DFT results

r2SCAN, from the Fermi surface run on cubic MoOs3 (Pm-3m, no. 221) finished: mean plasma frequency = 7.48 eV
r²SCAN run on Rb2Al2As2O7 (P-3m1) finished: electron density of states mass = 1.6 m_e, effective density of conduction states at 300 K = 5.1e+19 per cm³, distance to the next conduction band = 0.80 eV, hole mass = 8.1 m_e, hole density of states mass = 19 m_e, effective density of valence states at 300 K = 2.1e+21 per cm³